{"formula": "CaMg3(CO3)4", "sg": "R32", "case": "interstitial H", "xc": "HSE", "(+/−) defect level above the top of the valence band [eV]": 3.77, "(+/−) defect level below the bottom of the conduction band [eV]": 3.26}
{"formula": "alpha-mercury(II) sulfide", "case": "point defect Ag_Hg", "xc": "HSE", "(0/−) defect level above the top of the valence band [eV]": 0.60, "(0/−) defect level below the bottom of the conduction band [eV]": 1.70}
{"formula": "monoclinic Cu2SiS3", "sg": "Cc", "case": "interstitial S", "xc": "DD-RSH-CAM", "remark": "further charges may be stable", "(0/2−) defect level above the top of the valence band [eV]": 2.24, "(0/2−) defect level below the bottom of the conduction band [eV]": 0.71}
{"formula": "BaGaSnH", "sg": "P3m1", "case": "H vacancy", "xc": "r2SCAN with HSE06 band edges", "(+/0) defect level above the top of the valence band [eV]": 0.36, "(+/0) defect level below the bottom of the conduction band [eV]": 0.46, "(0/−) defect level above the top of the valence band [eV]": 0.58, "(0/−) defect level below the bottom of the conduction band [eV]": 0.24}
{"formula": "Cd2HgS3", "sg": "Cmc2_1", "case": "point defect Vac_S, Wyckoff position 4a (0, 0.17, 0.62)", "xc": "DD-RSH-CAM", "remark": "further charges may be stable", "(2+/0) defect level above the top of the valence band [eV]": 1.26, "(2+/0) defect level below the bottom of the conduction band [eV]": 0.79}
{"formula": "monoclinic HfO2", "sg": "P21/c", "case": "C on O's site next to F on O's site", "xc": "HSE", "remark": "C_O–F_O(+5) may not be converged", "(5+/4+) defect level above the top of the valence band [eV]": 2.17, "(5+/4+) defect level below the bottom of the conduction band [eV]": 3.52}
{"formula": "MgHgSn2P4", "sg": "I-4", "case": "Sb on Sn's site, site 2d at 0 0.5 0.75", "xc": "r2SCAN+rVV10 with HSE06 band edges", "(+/0) defect level above the top of the valence band [eV]": 1.33, "(+/0) defect level below the bottom of the conduction band [eV]": 0.02}
{"formula": "BaZn(BO3)F", "sg": "P-6", "case": "S on F's site", "xc": "r2SCAN with HSE06 band edges", "remark": "further charges may be stable", "(3+/+) defect level above the top of the valence band [eV]": 0.92, "(3+/+) defect level below the bottom of the conduction band [eV]": 4.55}
{"formula": "chalcopyrite copper aluminium disulphide", "sg": "I-42d", "case": "point defect S_Al", "xc": "HSE", "(2−/3−) defect level above the top of the valence band [eV]": 2.37, "(2−/3−) defect level below the bottom of the conduction band [eV]": 0.79}
{"formula": "NbO5As", "sg": "P4/n", "case": "point defect Vac_O, 2c site (0.25, 0.25, 0.73)", "xc": "HSE", "remark": "further charges may be stable", "(2+/+) defect level above the top of the valence band [eV]": 3.72, "(2+/+) defect level below the bottom of the conduction band [eV]": 1.12}
{"formula": "hafnon (hafnium(IV) silicate)", "case": "point defect Al_i", "xc": "DD-RSH-CAM", "(3+/+) defect level above the top of the valence band [eV]": 6.04, "(3+/+) defect level below the bottom of the conduction band [eV]": 2.87}
{"formula": "In2S3", "sg": "R-3c", "case": "In vacancy", "xc": "r2SCAN with HSE06 band edges", "(3+/2+) defect level above the top of the valence band [eV]": 0.67, "(3+/2+) defect level below the bottom of the conduction band [eV]": 0.73, "(2+/+) defect level above the top of the valence band [eV]": 0.74, "(2+/+) defect level below the bottom of the conduction band [eV]": 0.65, "(+/−) defect level above the top of the valence band [eV]": 1.28, "(+/−) defect level below the bottom of the conduction band [eV]": 0.11}
{"formula": "strontium orthogermanate", "sg": "Pna2_1", "case": "point defect Vac_O, Wyckoff position 4a (0.25, 0.51, 0.36)", "xc": "HSE", "remark": "further charges may be stable", "(2+/0) defect level above the top of the valence band [eV]": 3.03, "(2+/0) defect level below the bottom of the conduction band [eV]": 2.44}
{"formula": "SnBeAg2Se4", "sg": "I-4", "case": "point defect Al_Be", "xc": "r2SCAN+rVV10 with HSE06 band edges", "(+/0) defect level above the top of the valence band [eV]": 1.42, "(+/0) defect level below the bottom of the conduction band [eV]": 0.02}
{"formula": "rhombohedral lanthanum gallium oxide", "sg": "R-3c", "case": "point defect N_O", "xc": "r2SCAN with HSE06 band edges", "(0/−) defect level above the top of the valence band [eV]": 1.95, "(0/−) defect level below the bottom of the conduction band [eV]": 3.52}
{"formula": "BN", "sg": "F-43m", "case": "C on N's site next to a vacancy of B", "xc": "PBE0", "remark": "C_N–v_B can rearrange into a lower defect", "(0/−) defect level above the top of the valence band [eV]": 2.45, "(−/2−) defect level above the top of the valence band [eV]": 3.05}
{"formula": "CdHgTe2", "sg": "P-4m2", "case": "point defect N_Te", "xc": "r2SCAN+rVV10 with HSE06 band edges", "(0/−) defect level above the top of the valence band [eV]": 0.02, "(0/−) defect level below the bottom of the conduction band [eV]": 0.70}
{"formula": "praseodymium oxide bromide", "sg": "P4/nmm", "case": "point defect Br_O", "xc": "r2SCAN+rVV10 with HSE06 band edges", "remark": "further charges may be stable; 4f levels left out", "(+/0) defect level above the top of the valence band [eV]": 4.80, "(+/0) defect level below the bottom of the conduction band [eV]": 0.73}
{"formula": "zirconium(IV) oxide", "sg": "Pca2_1", "case": "point defect Pt_Zr", "xc": "DD-RSH-CAM", "(2+/+) defect level above the top of the valence band [eV]": 1.02, "(2+/+) defect level below the bottom of the conduction band [eV]": 5.42, "(+/0) defect level above the top of the valence band [eV]": 1.81, "(+/0) defect level below the bottom of the conduction band [eV]": 4.63, "(0/−) defect level above the top of the valence band [eV]": 3.31, "(0/−) defect level below the bottom of the conduction band [eV]": 3.13}
{"formula": "La2SrS2F4", "sg": "I4/mmm", "case": "point defect Vac_La", "xc": "HSE", "(3+/+) defect level above the top of the valence band [eV]": 0.66, "(3+/+) defect level below the bottom of the conduction band [eV]": 2.08, "(+/−) defect level above the top of the valence band [eV]": 1.28, "(+/−) defect level below the bottom of the conduction band [eV]": 1.47, "(−/3−) defect level above the top of the valence band [eV]": 1.57, "(−/3−) defect level below the bottom of the conduction band [eV]": 1.18}
{"formula": "Y2ZnSe4", "sg": "Fd-3m", "case": "F on Se's site", "xc": "r2SCAN+rVV10 with HSE06 band edges", "(+/0) defect level above the top of the valence band [eV]": 1.04, "(+/0) defect level below the bottom of the conduction band [eV]": 0.01}
{"formula": "BaGeSiS4", "sg": "P2_1/m", "case": "point defect Vac_Ge", "xc": "r2SCAN+rVV10 with HSE06 band edges", "(2+/0) defect level above the top of the valence band [eV]": 0.71, "(2+/0) defect level below the bottom of the conduction band [eV]": 2.69, "(0/2−) defect level above the top of the valence band [eV]": 1.24, "(0/2−) defect level below the bottom of the conduction band [eV]": 2.16}
{"formula": "SnCaF6", "sg": "R-3", "case": "point defect Vac_F", "xc": "HSE", "(+/0) defect level above the top of the valence band [eV]": 5.55, "(+/0) defect level below the bottom of the conduction band [eV]": 2.60, "(0/−) defect level above the top of the valence band [eV]": 6.13, "(0/−) defect level below the bottom of the conduction band [eV]": 2.02}
{"formula": "strontium hexagallate magnetoplumbite", "case": "point defect Vac_Ga, Wyckoff position 2a (0, 0, 0)", "xc": "r2SCAN with HSE06 band edges", "remark": "further charges may be stable; By its imaginary polar vibration the perfect crystal would distort at 0 K, and these numbers are for the undistorted form", "(+/−) defect level above the top of the valence band [eV]": 0.41, "(+/−) defect level below the bottom of the conduction band [eV]": 3.58, "(2−/3−) defect level above the top of the valence band [eV]": 1.55, "(2−/3−) defect level below the bottom of the conduction band [eV]": 2.43}